Task: estimate the DFT (r2SCAN) result for GaAl3N4 [Pmn21].
Answer: thermal-expansion term (dE_g/dT)_TE at 300 K -0.08 meV/K, band gap shift due to zero-point lattice expansion -67 meV and lattice-expansion term of the band-gap renormalisation at 300 K -76 meV

Task: estimate the DFT (r2SCAN) result for calcite-type aluminum orthoborate.
Answer: thermal-expansion term (dE_g/dT)_TE at 300 K -0.05 meV/K, band gap shift due to zero-point lattice expansion -26 meV and lattice-expansion term of the band-gap renormalisation at 300 K -32 meV